| Compound | Method | ΔEv (Cs2P3 relative to MoSe2) [eV] | ΔEc (Cs2P3 relative to MoSe2) [eV] |
|---|---|---|---|
| Fmmm Cs2P3(001) on P63/mmc MoSe2(0001), fit 2 | r2SCAN+rVV10 with HSE06 band edges | 1.04 | 1.03 |